Computed values

HfZrZn2Ga4 (I4/mmm, No. 139), biaxial ε_∥ = -0.5%, (110) plane by DFT (r2SCAN) → ε_zz (z normal to the (110) plane) 0.300 %
ordered PbSe0.25Te0.75 (P4/mmm, No. 123), biaxial ε_∥ = +3%, (110) plane by hybrid DFT (HSE06) → ε_zz (z normal to the (110) plane) -0.403 %